DFT results

* rhombohedral SrRhCu2 [R-3m, rhombohedral]: r²SCAN plasma frequency 4.37 eV, rms Fermi velocity 5.28 ×10⁵ m/s, resistivity times mean free path 14.5 ×10⁻¹⁶ Ω m², lowest plasma frequency 2.87 eV, highest plasma frequency 4.95 eV, resistivity times mean free path along best axis 11.0 ×10⁻¹⁶ Ω m²
* triclinic Au7In3 [P-1, triclinic]: r²SCAN plasma frequency 6.54 eV, rms Fermi velocity 10.4 ×10⁵ m/s, resistivity times mean free path 12.6 ×10⁻¹⁶ Ω m², lowest plasma frequency 6.21 eV, highest plasma frequency 6.95 eV, resistivity times mean free path along best axis 11.2 ×10⁻¹⁶ Ω m²
* cubic CaLaPdGa [F-43m, cubic]: r²SCAN plasma frequency 4.22 eV, rms Fermi velocity 4.69 ×10⁵ m/s, resistivity times mean free path 14.2 ×10⁻¹⁶ Ω m²
* HfZrTiNi2Pd2As4 [Pm]: r²SCAN plasma frequency 1.11 eV, rms Fermi velocity 2.27 ×10⁵ m/s, resistivity times mean free path 99.4 ×10⁻¹⁶ Ω m², lowest plasma frequency 0.86 eV, highest plasma frequency 1.23 eV, resistivity times mean free path along best axis 82.8 ×10⁻¹⁶ Ω m²
* tetragonal Y3Sn2 [P4/mbm, tetragonal]: r²SCAN plasma frequency 2.63 eV, rms Fermi velocity 3.15 ×10⁵ m/s, resistivity times mean free path 23.4 ×10⁻¹⁶ Ω m², lowest plasma frequency 1.50 eV, highest plasma frequency 3.04 eV, resistivity times mean free path along best axis 17.5 ×10⁻¹⁶ Ω m²
* monoclinic Y4CuTe2Se [P2/m, monoclinic]: r2SCAN+rVV10 plasma frequency 2.59 eV, rms Fermi velocity 3.27 ×10⁵ m/s, resistivity times mean free path 26.5 ×10⁻¹⁶ Ω m², lowest plasma frequency 2.21 eV, highest plasma frequency 2.82 eV, resistivity times mean free path along best axis 22.7 ×10⁻¹⁶ Ω m²
* tetragonal Y2Rh5ZnB2 [P4/mbm, tetragonal]: r²SCAN plasma frequency 3.79 eV, rms Fermi velocity 4.44 ×10⁵ m/s, resistivity times mean free path 16.1 ×10⁻¹⁶ Ω m², lowest plasma frequency 3.19 eV, highest plasma frequency 4.77 eV, resistivity times mean free path along best axis 10.1 ×10⁻¹⁶ Ω m²
* tetragonal Pd6InSn [P4/mmm, tetragonal]: r²SCAN plasma frequency 4.15 eV, rms Fermi velocity 4.02 ×10⁵ m/s, resistivity times mean free path 13.4 ×10⁻¹⁶ Ω m², lowest plasma frequency 4.03 eV, highest plasma frequency 4.21 eV, resistivity times mean free path along best axis 13.2 ×10⁻¹⁶ Ω m²